Calculated properties

Calculations on Sr2PdPtZn (Imm2) with DFT (r2SCAN) (remark: metallic, and in good metals electrons carry most of the heat) yield a K/G of 2.25, a speed of sound (longitudinal) of 3.63 km s⁻¹, a transverse acoustic velocity of 1.92 km s⁻¹, a mean sound velocity vm of 2.15 km s⁻¹, a θD of 222 K and a minimum lattice thermal conductivity of 0.50 W m⁻¹ K⁻¹.
With DFT (r2SCAN), we obtain for La4Rh7Sb6 (Im-3m) (remark: metallic, and in good metals electrons carry most of the heat) a K/G of 2.38, a speed of sound (longitudinal) of 4.38 km s⁻¹, a transverse acoustic velocity of 2.27 km s⁻¹, a mean sound velocity vm of 2.54 km s⁻¹, a θD of 273 K and a minimum lattice thermal conductivity of 0.64 W m⁻¹ K⁻¹.
Calculations on orthorhombic Mn4CuZnN2 (Amm2) with DFT (r2SCAN) (remark: metallic, and in good metals electrons carry most of the heat) yield a K/G of 1.34, a speed of sound (longitudinal) of 5.74 km s⁻¹, a transverse acoustic velocity of 3.51 km s⁻¹, a mean sound velocity vm of 3.88 km s⁻¹, a θD of 510 K and a minimum lattice thermal conductivity of 1.4 W m⁻¹ K⁻¹.
With DFT (r2SCAN), we obtain for 2H-copper scandium oxide a K/G of 3.04, a speed of sound (longitudinal) of 6.85 km s⁻¹, a transverse acoustic velocity of 3.28 km s⁻¹, a mean sound velocity vm of 3.68 km s⁻¹, a θD of 470 K and a minimum lattice thermal conductivity of 1.4 W m⁻¹ K⁻¹.
Calculations on triclinic Sr2CoIrO6 (P-1) with r²SCAN+U yield a K/G of 3.29, a speed of sound (longitudinal) of 5.40 km s⁻¹, a transverse acoustic velocity of 2.51 km s⁻¹, a mean sound velocity vm of 2.83 km s⁻¹, a θD of 365 K and a minimum lattice thermal conductivity of 1.1 W m⁻¹ K⁻¹.
Calculations on rhombohedral chromium aluminium carbide (Cr2AlC) (R3m) with DFT (r2SCAN) (remark: metallic, and in good metals electrons carry most of the heat) yield a K/G of 1.29, a speed of sound (longitudinal) of 8.06 km s⁻¹, a transverse acoustic velocity of 4.97 km s⁻¹, a mean sound velocity vm of 5.48 km s⁻¹, a θD of 729 K and a minimum lattice thermal conductivity of 2.0 W m⁻¹ K⁻¹. When Cr2AlC (211 MAX phase, P63/mmc) is measured, the transverse speed of sound is 4770 m/s and the Debye temperature is 644 K (from elastic constants). When Cr2AlC (P63/mmc) is measured, the longitudinal speed of sound is 8000 m/s (approximate, from two later studies).
Calculations on tetragonal BaPd4Sn4 (I4/m) with DFT (r2SCAN) (remark: metallic, and in good metals electrons carry most of the heat) yield a K/G of 3.44, a speed of sound (longitudinal) of 3.83 km s⁻¹, a transverse acoustic velocity of 1.75 km s⁻¹, a mean sound velocity vm of 1.98 km s⁻¹, a θD of 204 K and a minimum lattice thermal conductivity of 0.49 W m⁻¹ K⁻¹.
Calculations on tetragonal BaPr2ZnS5 (I4/mcm) with DFT (r2SCAN) yield a K/G of 1.81, a speed of sound (longitudinal) of 4.80 km s⁻¹, a transverse acoustic velocity of 2.71 km s⁻¹, a mean sound velocity vm of 3.01 km s⁻¹, a θD of 311 K and a minimum lattice thermal conductivity of 0.68 W m⁻¹ K⁻¹.
With DFT (r2SCAN), we obtain for hexagonal ScCuIn (P-62m) (remark: metallic, and in good metals electrons carry most of the heat) a K/G of 1.82, a speed of sound (longitudinal) of 4.93 km s⁻¹, a transverse acoustic velocity of 2.78 km s⁻¹, a mean sound velocity vm of 3.09 km s⁻¹, a θD of 349 K and a minimum lattice thermal conductivity of 0.84 W m⁻¹ K⁻¹.
With r²SCAN+U, we obtain for Co3MnO8 (P63mc) a K/G of 1.78, a speed of sound (longitudinal) of 7.33 km s⁻¹, a transverse acoustic velocity of 4.15 km s⁻¹, a mean sound velocity vm of 4.62 km s⁻¹, a θD of 648 K and a minimum lattice thermal conductivity of 1.9 W m⁻¹ K⁻¹.
Calculations on triclinic NaCaP3O9 (P-1) with DFT (r2SCAN) yield a K/G of 1.95, a speed of sound (longitudinal) of 5.93 km s⁻¹, a transverse acoustic velocity of 3.27 km s⁻¹, a mean sound velocity vm of 3.65 km s⁻¹, a θD of 469 K and a minimum lattice thermal conductivity of 1.3 W m⁻¹ K⁻¹.
With DFT (r2SCAN), we obtain for orthorhombic Ca2LaPdPt2Sn3 (Amm2) (remark: metallic, and in good metals electrons carry most of the heat) a K/G of 2.23, a speed of sound (longitudinal) of 4.01 km s⁻¹, a transverse acoustic velocity of 2.12 km s⁻¹, a mean sound velocity vm of 2.37 km s⁻¹, a θD of 249 K and a minimum lattice thermal conductivity of 0.57 W m⁻¹ K⁻¹.
Calculations on cubic U2Co21B6 (Fm-3m) with DFT (r2SCAN) (remark: metallic, and in good metals electrons carry most of the heat) yield a K/G of 2.68, a speed of sound (longitudinal) of 5.92 km s⁻¹, a transverse acoustic velocity of 2.96 km s⁻¹, a mean sound velocity vm of 3.32 km s⁻¹, a θD of 456 K and a minimum lattice thermal conductivity of 1.4 W m⁻¹ K⁻¹.
Calculations on cubic rubidium trichloromanganate with r²SCAN+U yield a K/G of 1.83, a speed of sound (longitudinal) of 4.39 km s⁻¹, a transverse acoustic velocity of 2.47 km s⁻¹, a mean sound velocity vm of 2.75 km s⁻¹, a θD of 276 K and a minimum lattice thermal conductivity of 0.59 W m⁻¹ K⁻¹.
With DFT (r2SCAN), we obtain for tetragonal Ca2TaPt3Ge4 (P-4m2) (remark: metallic, and in good metals electrons carry most of the heat) a K/G of 3.89, a speed of sound (longitudinal) of 4.04 km s⁻¹, a transverse acoustic velocity of 1.77 km s⁻¹, a mean sound velocity vm of 2.00 km s⁻¹, a θD of 223 K and a minimum lattice thermal conductivity of 0.59 W m⁻¹ K⁻¹.
Calculations on cubic Li4Be3(PO4)3Cl (P-43n) with DFT (r2SCAN) yield a K/G of 1.55, a speed of sound (longitudinal) of 7.50 km s⁻¹, a transverse acoustic velocity of 4.42 km s⁻¹, a mean sound velocity vm of 4.90 km s⁻¹, a θD of 652 K and a minimum lattice thermal conductivity of 1.8 W m⁻¹ K⁻¹.
Calculations on Ti2Al4C5 (R-3m) with DFT (r2SCAN) (remark: metallic, and in good metals electrons carry most of the heat) yield a K/G of 1.51, a speed of sound (longitudinal) of 10.1 km s⁻¹, a transverse acoustic velocity of 6.01 km s⁻¹, a mean sound velocity vm of 6.66 km s⁻¹, a θD of 894 K and a minimum lattice thermal conductivity of 2.5 W m⁻¹ K⁻¹.
With DFT (r2SCAN), we obtain for tetragonal Ca2Zn3Ga4Sn (P-4m2) (remark: metallic, and in good metals electrons carry most of the heat) a K/G of 1.67, a speed of sound (longitudinal) of 4.44 km s⁻¹, a transverse acoustic velocity of 2.56 km s⁻¹, a mean sound velocity vm of 2.84 km s⁻¹, a θD of 312 K and a minimum lattice thermal conductivity of 0.72 W m⁻¹ K⁻¹.
Calculations on tetragonal ScMg2Pd5 (I4/mmm) with DFT (r2SCAN) (remark: metallic, and in good metals electrons carry most of the heat) yield a K/G of 2.40, a speed of sound (longitudinal) of 4.93 km s⁻¹, a transverse acoustic velocity of 2.55 km s⁻¹, a mean sound velocity vm of 2.86 km s⁻¹, a θD of 340 K and a minimum lattice thermal conductivity of 0.89 W m⁻¹ K⁻¹.
Calculations on hexagonal BaSr4InAl5 (P-6m2) with DFT (r2SCAN) (remark: metallic, and in good metals electrons carry most of the heat) yield a K/G of 1.69, a speed of sound (longitudinal) of 4.07 km s⁻¹, a transverse acoustic velocity of 2.34 km s⁻¹, a mean sound velocity vm of 2.60 km s⁻¹, a θD of 249 K and a minimum lattice thermal conductivity of 0.50 W m⁻¹ K⁻¹.
Calculations on orthorhombic Au8In2Al (Immm) with DFT (r2SCAN) (remark: metallic, and in good metals electrons carry most of the heat) yield a K/G of 4.83, a speed of sound (longitudinal) of 2.63 km s⁻¹, a transverse acoustic velocity of 1.06 km s⁻¹, a mean sound velocity vm of 1.20 km s⁻¹, a θD of 135 K and a minimum lattice thermal conductivity of 0.38 W m⁻¹ K⁻¹.
With DFT (r2SCAN), we obtain for Pd4B (C2/c) (remark: metallic, and in good metals electrons carry most of the heat) a K/G of 4.44, a speed of sound (longitudinal) of 4.56 km s⁻¹, a transverse acoustic velocity of 1.90 km s⁻¹, a mean sound velocity vm of 2.15 km s⁻¹, a θD of 268 K and a minimum lattice thermal conductivity of 0.82 W m⁻¹ K⁻¹.
Calculations on La2FeZn2Ge4 (I4/mmm) with DFT (r2SCAN) (remark: metallic, and in good metals electrons carry most of the heat) yield a K/G of 1.85, a speed of sound (longitudinal) of 4.39 km s⁻¹, a transverse acoustic velocity of 2.46 km s⁻¹, a mean sound velocity vm of 2.74 km s⁻¹, a θD of 301 K and a minimum lattice thermal conductivity of 0.71 W m⁻¹ K⁻¹.
Calculations on Ba3CaPd (Pm-3m) with DFT (r2SCAN) (remark: metallic, and in good metals electrons carry most of the heat) yield a K/G of 1.73, a speed of sound (longitudinal) of 2.87 km s⁻¹, a transverse acoustic velocity of 1.64 km s⁻¹, a mean sound velocity vm of 1.82 km s⁻¹, a θD of 146 K and a minimum lattice thermal conductivity of 0.25 W m⁻¹ K⁻¹.